DFT results

DFT (PBEsol) gives magnesium cyanamide (MgCN2) (P6_3/mmc) a conventional cell volume of 86.53 Å³ and a number of formula units Z of 2.
DFT (r2SCAN) gives SrCaAl2Si2N6 (P1) a unit cell volume of 143.9 Å³ and a number of formula units Z of 1.
DFT (r2SCAN) predicts that PuNiSi3 (P2/m) has a volume of the conventional unit cell of 164.8 Å³ and a number of atoms in the cell of 10.
PET-OMat-S (machine-learned potential) predicts that AsNO (P-4) has a volume of the conventional unit cell (Z = 4) of 189.5 Å³.
MS-B86bl gives In8As7Sb (R3) a cell volume V (hexagonal axes) of 1299 Å³, a number of formula units Z of 3 and a volume per atom of 27.07 Å³.
DFT (r2SCAN) gives LaPa3N6 (P2_1/m) a unit-cell volume (20 atoms) of 304.4 Å³ and a volume per atom of 15.22 Å³.
DFT (PBEsol) gives Pb3SnSe4 (C2/m) a unit cell volume (16 atoms) of 445.4 Å³.
DFT (r2SCAN) predicts that SrMgAuSi2 (I-4m2) has a cell volume (10 atoms) of 204.7 Å³.
r2SCAN+rVV10 gives potassium hexaiodotellurate (K2TeI6) (Fm-3m) a volume of the conventional unit cell (Z = 4) of 1537 Å³.
DFT (r2SCAN) predicts that WP2O7 (P2_1/c) has a cell volume V (Z = 2) of 282.0 Å³ and a volume per atom of 14.10 Å³.
rigid-ion Morse (force field) predicts that tetragonal rutile tin dioxide has a unit cell volume of 71.81 Å³ and a number of atoms in the cell of 6.
HSE06+D3 gives Cs3LiAg2TeS2 (Cmcm) a cell volume V of 1066 Å³ and a number of formula units Z of 4.
DFT (r2SCAN) predicts that MnZr2S4 (Cm) has a unit cell volume (14 atoms) of 292.2 Å³.
MACE-MPA-0+D3(BJ) (machine-learned potential) predicts that BaCaTi2O6 (I4mm) (remark: doubtful: it relaxed to a cell whose proportions differ from the given one's by over 8%) has a unit cell volume (20 atoms) of 249.4 Å³ and a volume per atom of 12.47 Å³.
DFT (r2SCAN) gives CaB (Cmcm) a unit cell volume of 162.1 Å³, a number of atoms in the cell of 8 and a volume per atom of 20.26 Å³.
DFT (PBEsol) predicts that dihafnium nitride (Hf2N) (P4_2/mnm) has a unit cell volume of 90.50 Å³ and a number of formula units Z of 2.
PET-OMAD-S (machine-learned potential) predicts that CsRbSnI6 (F-43m) has a unit cell volume (Z = 4) of 1518 Å³.
DFT (PBEsol) gives lead diselenite (PbSe2O5) (P2_1/c) a volume of the unit cell (32 atoms) of 493.2 Å³.
DFT (LDA) gives CaF2 (Fm-3m) a cell volume V of 151.6 Å³ and a number of atoms in the cell of 12.
DFT (r2SCAN) gives Sr2PtAgN (P4/mmm) a unit cell volume (Z = 1) of 113.0 Å³.
PET-OMAD-S (machine-learned potential) predicts that MgTaRuIr (F-43m) has a conventional cell volume (Z = 4) of 239.1 Å³.
N12 gives SmCoGe (P4/nmm) a cell volume V of 112.8 Å³ and a number of atoms in the cell of 6.
DFT (r2SCAN) gives BaAg2Ge2 (I4/mmm) a volume of the unit cell of 229.6 Å³ and a number of atoms in the cell of 10.
HISS predicts that CaLaCu4 (Imm2) has a unit cell volume (Z = 2) of 242.2 Å³.
PET-MAD-S 1.6 (machine-learned potential) gives YGaAl2N4 (P3m1) a unit cell volume (Z = 1) of 99.49 Å³.
LAK predicts that BaMn2P2 (I4/mmm) has a unit cell volume (Z = 2) of 224.8 Å³.
DFT (r2SCAN) gives AlSi10C12P (P3) a volume of the unit cell of 248.6 Å³ and a number of atoms in the cell of 24.
DFT (PBEsol) predicts that AlB2-type yttrium diboride (P6/mmm) has a unit cell volume (3 atoms) of 35.38 Å³.
DFT (r2SCAN) gives SrTeF6 (Fdd2) a conventional cell volume (Z = 16) of 2120 Å³.
PET-OMat-S (machine-learned potential) gives Na2CuSbS4 (I-42m) a volume of the unit cell of 400.2 Å³, a number of atoms in the cell of 16 and a volume per atom of 25.01 Å³.
PBE+U gives AgZnFeF6 (P321) a unit-cell volume (Z = 3) of 367.2 Å³ and a volume per atom of 13.60 Å³.
r2SCAN+D3(BJ)-ATM predicts that KRbTl2O2 (Cm) has a volume of the unit cell of 289.9 Å³ and a number of atoms in the cell of 12.